Simulation summary

According to r²SCAN+U, triclinic Zn$_{15}$V$_{16}$SbO$_{48}$ in P1, triclinic has a volume of the unit cell (80 atoms) of 853.6 Å³ and a volume per atom of 10.67 Å³.
At the DFT (r2SCAN) level, monoclinic CaSeO$_3$ in P2$_1$, monoclinic shows a volume of the unit cell of 503.1 Å³ and a number of formula units Z of 6.